compound; space group; case; method; remark; result; measured
strontium indium silicide Sr₂InSi₂; Cmmm; -; r²SCAN; -; "Si–Si nearest-neighbor distance 2.39 Å; closest In–Si contact distance 3.08 Å; closest Sr–Si contact distance 3.23 Å"; -
Gd-Fe-Al compound GdFe₄Al₈; I4/mmm; -; r²SCAN; -; "max. atomic moment 7.19 μ_B; magnetic polarization J 0.00 T; absolute spin polarisation at the Fermi level 43 %; lowest energy among non-FM spin configurations, referenced to FM -25 meV per magnetic atom"; -
Rb8OsMo7Sb8O48; Cm; -; HSEsol; the magnetic order is undecided; "max. atomic moment 0.72 μ_B; magnetic polarization J 0.02 T"; -
zinc-blende GaAs; F4̄3m; pair made of a S dopant on an As site and a S dopant on an As site (SAs–SAs); HSE; -; Eb (S_As⁺ + S_As⁺ → (S_As–S_As)²⁺, positive if bound) -0.28 eV; -
CoAlO3; R-3; -; HSE; -; theoretical VBM–CBM gap 4.47 eV; -
KSb(PO4)2; R-3; -; r²SCAN; -; "EFG Vzz (K) 2.68 ×10²¹ V/m²; electric field gradient asymmetry η at the potassium nucleus 0.00; K quadrupolar coupling constant CQ (absolute value) 3.91 MHz; K NQR frequency ν_NQR (highest line) 1.95 MHz; EFG Vzz (Sb) -1.02 ×10²¹ V/m²; electric field gradient asymmetry η at the antimony nucleus 0.00"; -
barium nitride Ba₃N₂; Ia3̄; NM calculation; r²SCAN; -; E_f -0.52 eV/atom; Ba3N2 (phase not stated): formation enthalpy -363 kJ/mol (298 K)
magnesium iron chromium oxide MgFeCrO₄; P4₁22; -; r2SCAN+U shifted to the HSE06 gap; -; "RI (long-wavelength limit) 2.03; ε∞ 4.12; n(589 nm) 2.10; optical birefringence (λ → ∞) 0.000; Δn at 589 nm 0.001; Abbe no. 18"; -
tungsten titanium sulfide WTi₂S₆; P6̄m2; -; rev-vdW-DF2; -; E_f -1.18 eV/atom; -
HfTi2NiPd3As4; Pm; -; r²SCAN; -; "closest Ni–As contact distance 2.36 Å; closest Pd–As contact distance 2.44 Å; closest Ti–As contact distance 2.57 Å; closest Hf–As contact distance 2.67 Å"; -
a-(SiO₂)₀.₈₃(P₂O₅)₀.₁₀₅(Y₂O₃)₀.₀₆₄; -; -; r2SCAN+rVV10; "a learned potential made the glass; this method failed its lab check; its conductivities tend to be low"; κAF at 600 K 0.917 W m⁻¹ K⁻¹; -
Cu2GaFeO4; P-6m2; +2.25% shear strain between [1-100] and [0001]; HSE; -; net spin moment 0.62 Bohr magnetons per atom; -
clinopyroxene MgGeO₃; C2/c; Au dopant on a Mg site (AuMg) (site 1 of 2), 1/8 substitution; DFT-LDA; -; "total magnetization of the cell 1 μ_B; maximum local spin moment 0.513 μ_B"; -
barium calcium zinc silicide BaCa₂Zn₂Si₂; R3̄m; -; r²SCAN; -; "average Bader charge of Ba 1.19 e; average Bader charge of Ca 1.23 e; average Bader charge of Zn -0.43 e; average Bader charge of Si -1.40 e"; -
rubidium yttrium protactinium selenide Rb₃Y₃PaSe₈; R3̄m; -; r2SCAN+rVV10; -; "effective mass of conduction electrons within the a–b plane 0.92 m₀; electron effective mass along the c axis 0.97 m₀"; -
ZrSnPt₂S₂Se₆; Pm; 2:2 superlattice; r2SCAN+D3(BJ); -; electron band mass 0.58 m₀; -
barium gallium oxide Ba₇Ga₃O₂; Cmmm; -; r²SCAN; -; D(E) averaged from about 0.4 eV below to about 0.4 eV above EF 0.580 states/eV per atom; -
yttrium silver telluride YAgTe₂; P4̄2₁m; -; r2SCAN and r2SCAN+rVV10; -; highest LO frequency of the IR-active modes 197 cm-1; -
V-Fe-Ru-Ir compound VFeRuIr; Pmmm; 99Ru Mössbauer spectrum; r²SCAN; -; "Ru isomer shift relative to Ru metal -0.03 mm/s; Ru quadrupole coupling constant 0.47 mm/s; EFG Vzz (Ru) 6.07 ×10²¹ V/m²; electric field gradient asymmetry η at the ruthenium nucleus 0.96"; -
sodium magnesium ruthenium chloride NaMgRuCl₆; P3̄1c; -; r²SCAN; -; "average QTAIM atomic volume of Na 9.5 Å^3; average QTAIM atomic volume of Mg 5.5 Å^3; average QTAIM atomic volume of Ru 13.5 Å^3; average QTAIM atomic volume of Cl 29.8 Å^3"; -
InGeS₃; R3̄; temperature: 300; Boltzmann equation in r2SCAN+rVV10; relaxed again to a c axis 10% shorter than its try's; "Tr(κL)/3 at 300 K from DFT (r2SCAN) and the Boltzmann transport equation 5.54 W m⁻¹ K⁻¹; lattice thermal conductivity along the least conductive direction at 300 K (r2SCAN) 1.81 W m⁻¹ K⁻¹; ratio of largest to smallest principal lattice thermal conductivity at 300 K from the phonon Boltzmann equation at the r²SCAN level 4.09; ⟨Γ/ω⟩ (phonon BTE, r2SCAN, 300 K) 1.91 %; wave-like tunneling fraction of the lattice thermal conductivity at 300 K from the Boltzmann transport equation with r2SCAN 2.94 %"; -
Mg-Ag-Sn compound Mg₃Ag₃Sn; P6₃/m; neutral missing Mg atom (VMg), simulation box of 28 atoms; MS1; -; D(E) averaged from about 0.4 eV below to about 0.4 eV above EF 0.294 states/eV per atom; -
Ge₂SeS; P2₁/m; interstitial H atom (Hᵢ), growth conditions most conducive to defect formation; r2SCAN+rVV10 with HSE06 band edges; -; defect formation enthalpy with the Fermi energy at midgap 1.61 eV; -
zircon LuVO₄; -; (110) face, top layer 2 O, then LuV, from the bulk band edges; HSE; -; surface electron affinity (EA) 4.58 eV; -
A15 V₃Pt; Pm3̄n; -; r²SCAN; -; "max. atomic moment 0.71 μ_B; magnetic polarization J 0.00 T; absolute spin polarisation at the Fermi level 0.00 %; lowest energy among non-FM spin configurations, referenced to FM -19 meV per magnetic atom"; -
Nb-Fe-Rh compound Nb₃Fe₈Rh; P3m1; -; r2SCAN with spin–orbit coupling; -; spin magnetisation 1.30 T; -
lithium tin lead oxide Li₈SnPbO₈; Amm2; in the unit cell of Li₈SnGeO₈; GGA-PBEsol; -; orientationally averaged effective hole mass (harmonic average) 1.185 m₀; -
Pd-Ni compound Pd₂Ni; I4/mmm; -; EAM (force field); -; "elastic tensor component C44 76.09 GPa; Poisson's ratio (Voigt–Reuss–Hill average) 0.366; speed of sound (longitudinal, polycrystalline) 4.638 km/s; isotropic aggregate VS 2.133 km/s; Debye temperature from elastic wave velocities 299.0 K"; -
KAlSeTe; I2₁2₁2₁; in the unit cell of AgAlSeTe; r²SCAN; -; "lowest ω_opt(Γ) (< 0 if imaginary) -77.73 cm-1; ⟨ε∞⟩ 4.834; mean long-wavelength refractive index 2.199"; -
alpha-BiTaO₄; -; bismuth 4f core state, reference: bismuth, in space group 166; r²SCAN; -; "core-level binding energy referenced to the VBM 157.17 eV; core-level shift (CLS) 0.17 eV; core-level binding energy shift due to initial-state effects -1.15 eV; core-hole screening contribution to the binding energy shift 1.31 eV"; -
rock-salt InAs; -; -1% (001) biaxial strain; PET-OMat-S (machine-learned potential); -; lowest ω_opt(Γ) (< 0 if imaginary) 78.36 cm-1; -
MgCdO2; Pmmn; -; HSE; -; theoretical VBM–CBM gap 2.55 eV; -